First-principles data

Q: What does r2SCAN shifted to the HSE06 gap give for Li₂CdUS₄ [P2/m]?
A: The calculated onset above band gap is 0.34 eV, the onset of direct absorption at 10 per μm is 2.91 eV, the direct absorption at 589 nm is 0.00 per μm and the efficiency of an ideal solar cell 0.5 μm thick by direct absorption is 9.0 %.

Task: estimate the r2SCAN+rVV10 shifted to the HSE06 gap result for TlBaTeBr [R3̄m].
Answer: calculated onset above band gap 0.11 eV, onset of direct absorption at 10 per μm 2.93 eV, direct absorption at 589 nm 0.00 per μm and efficiency of an ideal solar cell 0.5 μm thick by direct absorption 12.7 %